We ran DFT (r2SCAN) on YNi4In (No. 216) and found that its DOS at EF is 0.68 per eV per atom. When PdCrO4 (No. 109) is calculated with DFT (r2SCAN), the DOS at EF is 0.20 per eV per atom.